| Crystal | Symmetry | System | Theory | Remark | Result |
|---|---|---|---|---|---|
| rhombohedral FeRhO3 | R3c, rhombohedral | - | r²SCAN+U | - | ΔHf -1.34 eV per atom |
| tetragonal RbN3(100)/tetragonal SnO2(100), lattice match 2 | - | - | r²SCAN+rVV10 with HSE06 band edges | - | valence band offset ΔEv (positive if lower in the substrate) 1.47 eV; conduction band offset ΔEc (positive if lower in the substrate) 4.18 eV |
| tetragonal ZnNbPt2 | P4/mmm, tetragonal | - | DFT-LDA | - | wavenumber of the lowest-lying optical phonon at the Brillouin zone centre (negative if imaginary) 93.05 cm⁻¹ |
| monoclinic NaSb | P21/c, monoclinic | electron transport | r²SCAN with spin–orbit coupling | The undoped crystal's own electrons and holes change the coefficient by 10 μV/K or more up to 10¹⁸ per cm³ at 600 K and up to 10¹⁹ at 900 K, and the second set's often at heavier doping and lower temperature too. Those values hang on the gap, and on giving electrons and holes the same relaxation time. r2SCAN usually makes a gap too narrow. HSE06 gives these bands a gap of 0.89 eV | (S²σ/τ)_max at T = 300 K subject to abs(S) ≥ 100 μV/K 5.0 ×10¹⁰ W/(m K² s) |